With r2SCAN+rVV10, we obtain for C14H19NO5 in P-1 an EFG Vzz (N) of -7.65 ×10²¹ V/m², a N quadrupolar asymmetry parameter ηQ of 0.21, an absolute value of the nuclear quadrupole coupling constant of nitrogen of 3.78 MHz and a highest N NQR frequency of 3.03 MHz.
With DFT-r2SCAN, we obtain for AgCuLa2Si2 in P-6m2 an EFG Vzz (La) of -2.55 ×10²¹ V/m², a La quadrupolar asymmetry parameter ηQ of 0.00, an absolute value of the nuclear quadrupole coupling constant of lanthanum of 12.7 MHz, a highest La NQR frequency of 2.72 MHz, an EFG Vzz (Cu) of 8.32 ×10²¹ V/m² and a Cu quadrupolar asymmetry parameter ηQ of 0.00.
Calculations on Ac2InS5H in Cmc21 with DFT-r2SCAN yield an EFG Vzz (In) of 2.90 ×10²¹ V/m², an In quadrupolar asymmetry parameter ηQ of 0.59, an absolute value of the nuclear quadrupole coupling constant of indium of 54.1 MHz, a highest In NQR frequency of 8.76 MHz, an EFG Vzz (H) of 2.17 ×10²¹ V/m² and a H quadrupolar asymmetry parameter ηQ of 0.00.
Calculations on Ag5CeRa2S6 in C2/m with DFT-r2SCAN yield an EFG Vzz (Ra) of 4.96 ×10²¹ V/m² and a Ra quadrupolar asymmetry parameter ηQ of 0.44.
Calculations on Zn3Ta4 in P6/mmm with DFT-r2SCAN yield an EFG Vzz (Zn) of 2.50 ×10²¹ V/m², a Zn quadrupolar asymmetry parameter ηQ of 0.04, an absolute value of the nuclear quadrupole coupling constant of zinc of 7.39 MHz and a highest Zn NQR frequency of 2.22 MHz.
Calculations on InKAs in C2/m with r2SCAN+rVV10 yield an EFG Vzz (K) of 1.12 ×10²¹ V/m², a K quadrupolar asymmetry parameter ηQ of 0.90, an absolute value of the nuclear quadrupole coupling constant of potassium of 1.64 MHz, a highest K NQR frequency of 0.923 MHz, an EFG Vzz (In) of -6.29 ×10²¹ V/m² and an In quadrupolar asymmetry parameter ηQ of 0.73.
Calculations on TaMoSe2S2 in P-6m2 with r2SCAN+rVV10 yield an EFG Vzz (Ta) of -15.9 ×10²¹ V/m², a Ta quadrupolar asymmetry parameter ηQ of 0.00, an absolute value of the nuclear quadrupole coupling constant of tantalum of 1221 MHz, a highest Ta NQR frequency of 262 MHz, an EFG Vzz (Mo) of -7.08 ×10²¹ V/m² and a Mo quadrupolar asymmetry parameter ηQ of 0.00.
Calculations on Zr2HfN3 in Immm with DFT-r2SCAN yield an EFG Vzz (Hf) of 6.08 ×10²¹ V/m², a Hf quadrupolar asymmetry parameter ηQ of 0.34, an absolute value of the nuclear quadrupole coupling constant of hafnium of 495 MHz, a highest Hf NQR frequency of 105 MHz, an EFG Vzz (Zr) of -1.54 ×10²¹ V/m² and a Zr quadrupolar asymmetry parameter ηQ of 0.39.